* amorphous In64Sn29Ga7 oxide: r²SCAN+rVV10 (remark: a learned potential made the glass; this method failed its lab check; its conductivities tend to be low) Allen-Feldman thermal conductivity (100 K) 0.436 W/(m K), Allen-Feldman thermal conductivity (150 K) 0.574 W/(m K), Allen-Feldman thermal conductivity (200 K) 0.670 W/(m K), Allen-Feldman thermal conductivity (250 K) 0.736 W/(m K), Allen-Feldman thermal conductivity (400 K) 0.837 W/(m K), Allen-Feldman thermal conductivity (500 K) 0.866 W/(m K)
* amorphous Zr34La31Mg24Hf11 oxynitride with 12% N: r²SCAN+rVV10 (remark: a learned potential made the glass; this method failed its lab check; its conductivities tend to be low) Allen-Feldman thermal conductivity (100 K) 0.406 W/(m K), Allen-Feldman thermal conductivity (150 K) 0.569 W/(m K), Allen-Feldman thermal conductivity (200 K) 0.684 W/(m K), Allen-Feldman thermal conductivity (250 K) 0.763 W/(m K), Allen-Feldman thermal conductivity (400 K) 0.881 W/(m K), Allen-Feldman thermal conductivity (500 K) 0.916 W/(m K)
* Hf32.4Lu7.1O30.2N30.2 glass: r²SCAN+rVV10 (remark: a learned potential made the glass; this method failed its lab check; its conductivities tend to be low) Allen-Feldman thermal conductivity (600 K) 0.924 W/(m K)
* arsenic-tellurium-selenium glass (11 at.% As, 50 at.% Te and 39 at.% Se): r²SCAN+rVV10 (remark: a learned potential made the glass; this method failed its lab check; its conductivities tend to be low) Allen-Feldman thermal conductivity (100 K) 0.131 W/(m K), Allen-Feldman thermal conductivity (150 K) 0.136 W/(m K), Allen-Feldman thermal conductivity (200 K) 0.138 W/(m K), Allen-Feldman thermal conductivity (250 K) 0.139 W/(m K), Allen-Feldman thermal conductivity (400 K) 0.140 W/(m K), Allen-Feldman thermal conductivity (500 K) 0.140 W/(m K)
* Si0.198C0.744N0.058:H glass (14 at.% H, density 2.744 g/cm³): r²SCAN+rVV10 (remark: a learned potential made the glass; the glass is under strong stress; this method failed its lab check; its conductivities tend to be low) Allen-Feldman thermal conductivity (600 K) 1.77 W/(m K)
* In-Si-Zn-O glass (cation ratio In:Si:Zn = 50:30:20): r²SCAN+rVV10 (remark: a learned potential made the glass; this method failed its lab check; its conductivities tend to be low) Allen-Feldman thermal conductivity (600 K) 0.726 W/(m K)
* Hf-Ti-Ta-O glass (cation ratio Hf:Ti:Ta = 59:24:17): r²SCAN+rVV10 (remark: a learned potential made the glass; this method failed its lab check; its conductivities tend to be low) Allen-Feldman thermal conductivity (600 K) 1.01 W/(m K)
* Ta-La-Nb-Hf-O glass (cation ratio Ta:La:Nb:Hf = 55:18:16:11): r²SCAN+rVV10 (remark: a learned potential made the glass; this method failed its lab check; its conductivities tend to be low) Allen-Feldman thermal conductivity (600 K) 0.800 W/(m K)
* Ta-Ga-O glass (cation ratio Ta:Ga = 65:35): r²SCAN+rVV10 (remark: a learned potential made the glass; this method failed its lab check; its conductivities tend to be low) Allen-Feldman thermal conductivity (100 K) 0.349 W/(m K), Allen-Feldman thermal conductivity (150 K) 0.459 W/(m K), Allen-Feldman thermal conductivity (200 K) 0.536 W/(m K), Allen-Feldman thermal conductivity (250 K) 0.594 W/(m K), Allen-Feldman thermal conductivity (400 K) 0.695 W/(m K), Allen-Feldman thermal conductivity (500 K) 0.730 W/(m K)
* amorphous Ta64Nb27Si9 oxide: r²SCAN+rVV10 (remark: a learned potential made the glass; this method failed its lab check; its conductivities tend to be low) Allen-Feldman thermal conductivity (600 K) 0.826 W/(m K)
* Si32.2La4O50.4N13.4 glass: r²SCAN+rVV10 (remark: a learned potential made the glass; this method failed its lab check; its conductivities tend to be low) Allen-Feldman thermal conductivity (100 K) 0.395 W/(m K), Allen-Feldman thermal conductivity (150 K) 0.572 W/(m K), Allen-Feldman thermal conductivity (200 K) 0.701 W/(m K), Allen-Feldman thermal conductivity (250 K) 0.796 W/(m K), Allen-Feldman thermal conductivity (400 K) 0.969 W/(m K), Allen-Feldman thermal conductivity (500 K) 1.03 W/(m K)
* Ga-Ge-W-In-O glass (cation ratio Ga:Ge:W:In = 42:30:20:8): r²SCAN+rVV10 (remark: a learned potential made the glass; this method failed its lab check; its conductivities tend to be low) Allen-Feldman thermal conductivity (600 K) 0.619 W/(m K)